Computed values

SevenNet-l3i5 (machine-learned potential) predicts that Cr2CoIrC in C2/m has a volume of the conventional unit cell (Z = 4) of 220.5 Å³. GGA-PBEsol predicts that Hf4CN3 in C2/m has a volume of the unit cell of 184.8 Å³ and a number of atoms in the cell of 16.